DFT results

Task: estimate the r2SCAN result for the (101) surface of La3Gd5O12 (space group I212121) (ending in O over GdO, La2O2, GdO, O and GdO and, on the other side, ending in LaO2 over Gd2O2).
Answer: average surface energy 1.05 J/m2, height of occupied surface states above the valence-band maximum (VBM) 0.22 eV, energy separation of unfilled surface states below the conduction-band bottom 0.58 eV and isotropic part of the mean tensile surface stress 0.4 N/m

Task: estimate the r2SCAN result for the (001) surface plane of ScNiPtCu (space group Pmmm, no. 47) (PtCu termination above ScNi and, on the other side, ScNi termination above PtCu).
Answer: average surface energy 1.91 J/m2 and isotropic part of the mean tensile surface stress 2.2 N/m

Task: estimate the r2SCAN result for the (100) surface plane of MnP-type iron monoarsenide (space group Pnma, no. 62) (As termination above As and, on the other side, 2 Fe termination above As).
Answer: average surface energy 1.66 J/m2 and isotropic part of the mean tensile surface stress 1.2 N/m

Q: What does r2SCAN give for the (10-11) surface plane of CaCu5-type lanthanum pentanickel (space group P6/mmm, no. 191) (Ni termination above Ni and Ni and, on the other side, LaNi2 termination above Ni)?
A: The average surface energy is 1.95 J/m2 and the isotropic part of the mean tensile surface stress is 1.8 N/m.